DFT results

According to MACE-MPA-0 (machine-learned potential), Sr2Ni2SiGe5 [Amm2] has a unit cell volume (20 atoms) of 385.4 Å³. According to MACE-MPA-0 (machine-learned potential), Ga4As3Sb [Cm] has a unit cell volume of 404.0 Å³ and a number of formula units Z of 2. At the r2SCAN meta-GGA level, CuHf3Se6 [P-31m] shows a unit-cell volume (10 atoms) of 225.7 Å³. According to r2SCAN meta-GGA, rubidium disilicate [C2/c] has a volume of the unit cell (72 atoms) of 1259 Å³. According to GGA-PBEsol, Cu3NiV4O14 [P1] (remark: doubtful: the cell isn't fully relaxed) has a volume of the conventional unit cell (Z = 1) of 288.6 Å³. At the HISS level, Al2C [P-3m1] shows a unit cell volume (6 atoms) of 89.07 Å³. According to GGA-PBEsol, Ni3N [P-6m2] has a cell volume (Z = 1) of 37.59 Å³ and a volume per atom of 9.398 Å³. According to PBE+D3(BJ), GaAlO3 [R32] has a cell volume (hexagonal axes) of 279.6 Å³ and a number of atoms in the cell of 30. According to r2SCAN meta-GGA, Pb3SnSeTe3 [P4/mmm] has a unit cell volume of 263.6 Å³ and a number of formula units Z of 1. According to r²SCAN+U, MgCo2O3 [Cmc21] has a unit cell volume of 286.1 Å³ and a number of atoms in the cell of 24. According to rMS-RPBEl, Zr4MoN5 [R-3m] has a unit cell volume (hexagonal axes, 30 atoms) of 350.5 Å³. At the CHGNet 0.3.0 (machine-learned potential) level, SrPd4O8 [R-3m] shows a volume of the unit cell (hexagonal axes) of 585.3 Å³ and a number of atoms in the cell of 39. At the GGA-PBEsol level, Cd2Pb2P3Sb [C2] shows a cell volume of 456.9 Å³ and a number of formula units Z of 2. According to r2SCAN meta-GGA, Ca6NiIn [P21/m] has a unit cell volume of 539.0 Å³ and a number of atoms in the cell of 16. At the r²SCAN+rVV10 level, C12H12EuNaO12 [C2221] shows a conventional cell volume of 1552 Å³, a number of atoms in the cell of 152 and a volume per atom of 10.21 Å³. According to GGA-PBEsol, alpha′-Ag3In [Pm-3m] has a unit cell volume of 70.97 Å³ and a number of atoms in the cell of 4. At the r2SCAN meta-GGA level, Th2Sn [P6_3/mmc] shows a cell volume (6 atoms) of 180.9 Å³. According to r²SCAN+D3(BJ), ZrNbSn2Te7Se [Pm] has a conventional cell volume (Z = 1) of 371.4 Å³. According to HSE06 hybrid DFT, SrZnYTaO6 [F-43m] has a unit-cell volume of 499.4 Å³ and a number of atoms in the cell of 40. According to GGA-PBEsol, Pt2Ni4Al3Ge3 [I4/mmm] has a unit cell volume (Z = 2) of 310.2 Å³ and a volume per atom of 12.93 Å³. According to r2SCAN meta-GGA, Ce2TiAlO6 [R-3] has a volume of the unit cell (hexagonal axes) of 344.7 Å³ and a number of atoms in the cell of 30. At the r²SCAN+rVV10 level, Sb2Si2As8Te3Se3 [P1] shows a volume of the unit cell of 521.8 Å³ and a number of atoms in the cell of 18. At the r²SCAN+rVV10 level, 2H-tantalum(IV) selenide shows a unit cell volume of 133.6 Å³ and a number of atoms in the cell of 6. At the GGA-PBEsol level, SrCu2N2 [P2/m] shows a unit cell volume (5 atoms) of 68.37 Å³.